Computed values

## ScGe3N5 [P21]
r²SCAN results
volume: 13.0 Å³/atom